Compound & Symmetry & Theory & Remark & Average nearest-neighbor distance at the 6-coordinate Hf site [Å] \\
\hline
Zn4HfGeO8 & C2/m, #12 & HSE06 hybrid DFT & doubtful: two programs disagree under PBEsol & 2.070 \\